At the DFT-r2SCAN level, HfTi$_2$O$_6$ (hafnium titanium oxide) in R$\bar{3}$m shows a M$_{tot}$ per f.u. of 0.00 μ_B.